At the PBEsol+SOC level, a (0001)-oriented surface of trigonal EuCd2Sb2 (P-3m1, No. 164) (22.3 Å film) shows a maximum atom-resolved spin moment of 6.571 μB and a maximum absolute m_orb over all atomic sites of 0.233 μB.
At the r2SCAN shifted to the HSE06 gap level, orthorhombic LaPtO3 (Pbcm, No. 57) shows a n (E ∥ a, λ = 589 nm) of 2.11, a refractive index at 589 nm for light polarized along b of 1.84 and a RI at 589 nm (along c) of 0.57.
At the r2SCAN + spin-orbit coupling level, SrAu2O4 (I41/a) shows an intrinsic σ/τ at 900 K of 0.00011 ×10¹⁸ per Ω m s.
At the HSE06 + spin-orbit coupling level, holes in orthorhombic Si2Te (Cmcm, No. 63) shows a thermopower S with 1e+19 carriers/cm³ at 300 K of 132 uV/K and a thermopower S with 1e+20 carriers/cm³ at 300 K of 76 uV/K.
According to r2SCAN+rVV10, monoclinic CsLa3CBr6 (C2/m, No. 12) has a conduction-band density-of-states effective mass of 5.9 m_0, a conduction band effective density of states N_c at 300 K of 3.6e+20 cm^-3, a ΔE to next CB of 0.00 eV, an effective mass of holes of 0.52 m_0, a hole density-of-states effective mass of 1.4 m_0 and a valence-band effective DOS at 300 K of 4e+19 cm^-3.
According to r2SCAN, from the Fermi surface, ThCr2Si2-type LaCo2Si2 (I4/mmm) has a mean plasma energy ħω_p of 3.59 eV.
According to r2SCAN, rhombohedral Sc2BiS (R-3m, No. 166) has a main component V_zz of the EFG tensor at Sc of -0.14 ×10²¹ V/m², a η_Q(Sc) of 0.00, an abs(C_Q) for Sc of 0.755 MHz, a highest pure quadrupole resonance frequency of scandium of 0.162 MHz, a main component V_zz of the EFG tensor at Bi of -9.85 ×10²¹ V/m² and a η_Q(Bi) of 0.00.
According to PBEsol, a (11-20)-oriented surface of trigonal RaGaAs (P3m1, No. 156) (8.7 Å film) has a surface electron affinity of 3.0 eV.